Computed values

beta-HgS (space group F$\bar{4}$3m, #216) was studied in r2SCAN+rVV10, where its cell volume V equals 204.9 Å³, its number of formula units Z equals 4 and its volume per atom equals 25.61 Å³. TiAl$_{4}$ (space group I4/m, #87) was studied in PET-MAD-S 1.6 (machine-learned potential), where its cell volume V (10 atoms) equals 160.0 Å³ and its volume per atom equals 16.00 Å³. GaAlNBi (space group Pmn2$_{1}$, #31) was studied in rev-vdW-DF2, where its unit cell volume (Z = 2) equals 159.4 Å³. Within DFT (PBEsol), Zn$_{3}$AlPAs$_{2}$ (space group P$\bar{6}$m2, #187) is found to have a unit cell volume (Z = 1) of 135.3 Å³ and a volume per atom of 19.34 Å³. Sc$_{2}$RhAu (space group P4/mmm, #123) was studied in r2SCAN-L, where its volume of the unit cell (4 atoms) equals 72.71 Å³. IrNiCuAl$_{3}$ (space group P4mm, #99) was studied in DFT (LDA), where its unit cell volume (Z = 1) equals 73.64 Å³. Within PET-MAD-S 1.6 (machine-learned potential), PtPd2Al (space group Fmmm) is found to have a unit cell volume (Z = 8) of 469.8 Å³. CdHg$_{3}$SSe$_{3}$ (space group Pm, #6) was studied in r2SCAN+rVV10, where its unit cell volume (8 atoms) equals 225.6 Å³. Within PBEsol+D3, Sn$_{3}$N$_{4}$ (space group I$\bar{4}$3d, #220) is found to have a conventional cell volume of 400.9 Å³ and a number of formula units Z of 4. InAlBi2 (space group P-4m2) was studied in r2SCAN+rVV10, where its unit cell volume equals 138.9 Å³ and its number of formula units Z equals 1. Sr$_{2}$Ir$_{2}$GaGe (space group P4mm, #99) was studied in hybrid DFT (HSE06), where its cell volume V (Z = 1) equals 141.0 Å³. NiCr$_{2}$Se$_{4}$ (space group C2/m, #12) was studied in DFT (r2SCAN), where its unit cell volume (14 atoms) equals 263.1 Å³.